Computed values

At the GGA-PBEsol level, WIrGe₂ in Fm-3m shows a ρ of 14.98 g/cc, an average nearest-neighbor distance of 2.657 Å, a lattice parameter along the a axis of 6.137 Å and an average distance from the Ir site to its 8 nearest neighbors of 2.657 Å.
At the GGA-PBE level, K₂Li₃AlSe₄ in C222 shows a ρ of 2.99 g/cc, a formation energy with respect to competing phases of -27 meV/atom and a cohesive energy of 3.30 eV per atom.
At the r2SCAN+U+rVV10 level, VSBr₃ in Cmm2 shows a ρ of 3.93 g/cc, a formation energy with respect to competing phases of 239 meV/atom and a D(EF) of 0.35 per eV per atom.
According to GGA-PBE, LuCuS₂ in P2₁/c has a ρ of 6.95 g/cc, a formation energy with respect to competing phases of 46 meV/atom and a cohesive energy of 4.75 eV per atom.
According to GGA-PBEsol, CsAu4P4 in I-4m2 has a ρ of 8.22 g/cc and a D(EF) of 0.18 per eV per atom.
According to r²SCAN, Ag4Al2Si3O10 in Pmm2 has a ρ of 3.69 g/cc, a formation energy with respect to competing phases of 145 meV/atom and a cohesive energy of 5.42 eV per atom.
According to r²SCAN, LiIrH₈ in I-4 has a ρ of 3.85 g/cc, a formation energy with respect to competing phases of 36 meV/atom and a cohesive energy of 2.88 eV per atom.
According to r²SCAN, TiNbMn₂Co₄ in R-3m has a ρ of 7.82 g/cc, a cohesive energy of 4.86 eV per atom and a D(EF) of 0.40 per eV per atom.